Simulation summary

Q: What does N12-SX give for ordered In0.5Al0.25Ga0.25S (space group C2)?
A: The theoretical band gap is 1.0 eV.

Task: estimate the DFT-r2SCAN result for Ti2CrGa5 (space group P4/mmm).
Answer: magnetic moment 0.0 μB per atom

Task: estimate the DFT-r2SCAN result for Lu2O2(O2) (space group C2/m).
Answer: r2SCAN gap without the coupling 4.30 eV

Task: estimate the r2SCAN+rVV10 result for the Im-3m Mo(110)/Fd-3m LiGa(110) interface, fit 2.
Answer: work of separation 3.35 J/m², shortest distance across 2.64 Å and contact potential 0.756 eV